Simulation summary

Q: What does r2SCAN meta-GGA give for orthorhombic AlSn$_2$Mn$_3$ (space group #65) (remark: not the ground state)?
A: The unit cell volume (Z = 2) is 209.2 Å³.

Q: What does r2SCAN+rVV10 give for orthorhombic chlorine(V) fluoride (space group #36)?
A: The unit cell volume is 320.4 Å³ and the number of atoms in the cell is 24.

Task: estimate the DFT (PBEsol) result for tetragonal Cs$_2$SCl$_4$IBr (space group #107).
Answer: unit cell volume 563.4 Å³, number of atoms in the cell 18 and volume per atom 31.30 Å³

Task: estimate the r2SCAN+rVV10 result for tetragonal Ga$_3$RbF$_8$ (space group #129).
Answer: unit cell volume 335.3 Å³ and number of formula units Z 2

Q: What does HSE06 hybrid DFT give for tetragonal GaKTe$_2$ (space group #140)?
A: The unit cell volume is 526.1 Å³ and the number of atoms in the cell is 16.

Task: estimate the r2SCAN+rVV10 result for rhombohedral Y$_{10}$O$_{10}$Te$_3$SCl$_2$ (space group #160).
Answer: unit cell volume (hexagonal axes) 1436 Å³ and number of atoms in the cell 78

Task: estimate the r2SCAN+rVV10 result for tetragonal Bi$_3$Ba$_5$O (space group #140).
Answer: unit cell volume 1380 Å³, number of formula units Z 4 and volume per atom 38.32 Å³

Q: What does DFT (PBE) give for hexagonal IrZr (space group #194)?
A: The unit cell volume is 80.56 Å³ and the number of atoms in the cell is 4.